Simulation summary

Al₅As₄Sb (R3̄m) by PET-OMAD-S (machine-learned potential) => volume 19.0 Å³/atom